Simulation summary

trigonal B₂NP in P3m1, +1.5% biaxial (0001) strain at constant perpendicular cell length / DFT (LDA) / mean electron effective mass 0.41 m_e
zinc-blende ZnS in F-43m, -3% biaxial strain in the (001) plane / optB88-vdW / mean electron effective mass 0.17 m_e; vs expt.: unstrained ZnS (cubic, F-43m): electron mass = 0.34 m_e
cubic InCl in Fm-3m / PBE+SOC / mean electron effective mass 0.30 m_e
rock-salt SrSe / MS2 / mean electron effective mass 0.40 m_e
orthorhombic BaBr2 in Pnma / SCAN / mean electron effective mass 0.64 m_e
rock-salt MgS / DFT (r2SCAN) / mean electron effective mass 0.35 m_e
trigonal ordered AlP₀.₅As₀.₅ in P3m1, +2.4% biaxial (11-20) strain at constant perpendicular cell length / DFT-PBEsol / mean electron effective mass 0.32 m_e
rhombohedral InTeI in R3m / r2SCAN+rVV10 / mean electron effective mass 0.25 m_e
GaAl2PN2 in Cm / DFT-PBE / mean electron effective mass 0.32 m_e
alpha-GeSe in Pnma, ultrathin sheet, 3 ML / rev-vdW-DF2 (remark: doubtful) / mean electron effective mass 1.65 m_e
trigonal HfSiC₂ in P3m1, uniaxial strain ∥ [1-100]: +3%, transverse dimensions constant / DFT-PBEsol / mean electron effective mass 0.36 m_e
rock-salt BaSe in Fm-3m, ε_[110] = -1.5%, uniaxial / PBEsol+SOC (remark: doubtful) / mean electron effective mass 0.38 m_e
monoclinic Tl₂SeO₃ in Cc / DFT (r2SCAN) / mean electron effective mass 1.07 m_e
Zn2STe in P3m1 / WC (remark: doubtful: the gap is so narrow that the bands may be inverted) / mean electron effective mass 0.11 m_e
NaInSe2 in R-3m, on the lattice of NaInS2 / optB88-vdW / mean electron effective mass 0.31 m_e
tetragonal Na₂Mg₂CS in P4mm, under biaxial strain of +1.5% in the (001) plane / PW91 / mean electron effective mass 0.18 m_e
tetragonal InGa₂AlP₄ in P-4m2 / DFT-PBEsol (remark: doubtful) / mean electron effective mass 0.34 m_e
half-Heusler VCoSn in F-43m / DFT (LDA) / mean electron effective mass 0.38 m_e
w-AlN, ε_[11-20] = +3%, uniaxial / DFT-PBEsol / mean electron effective mass 0.29 m_e
B1 MgO / LAK / mean electron effective mass 0.37 m_e
trigonal CaMg₂As₂ in P-3m1 / PBEsol+D3(BJ) / mean electron effective mass 0.34 m_e
CaCdS2 in R-3m / DFT (r2SCAN) / mean electron effective mass 0.25 m_e
AlBN2 in P-4m2, -1% biaxial strain in the (110) plane / DFT (r2SCAN) / mean electron effective mass 0.40 m_e
monoclinic ordered Ge₁.₅Si₁.₅N₄ in C2, under biaxial strain of -2% in the (100) plane / DFT-PBE / mean electron effective mass 0.43 m_e
monoclinic Ca₄GeS₅ in P2₁/m / r2SCAN+rVV10 / mean electron effective mass 0.43 m_e
cubic SrF₂ in Fm-3m, at 15 GPa / DFT-PBEsol / mean electron effective mass 0.51 m_e
Ag2ZnTeI2 in P3m1 / r2SCAN+rVV10 / mean electron effective mass 0.16 m_e
tetragonal BAlP₂ in P-4m2 / DFT (r2SCAN) / mean electron effective mass 0.46 m_e
Li2O in Fm-3m, -2% biaxial strain in the (001) plane / DFT-PBE / mean electron effective mass 0.56 m_e
trigonal SnSi₅C₆ in P3m1 / GLLB-SC / mean electron effective mass 0.50 m_e
wurtzite ZnO in P63mc, -1.5% biaxial strain in the (0001) plane / DFT-PBEsol / mean electron effective mass 0.13 m_e; vs expt.: unstrained ZnO (wurtzite, P63mc): electron mass = 0.27 m_e
cubic BAs in F-43m / DFT (LDA) (remark: doubtful) / mean electron effective mass 0.29 m_e